We ran WC on A15 Nb₃Os and found that its DOS near E_F (about ±0.2 eV) is 0.659 states/eV per atom.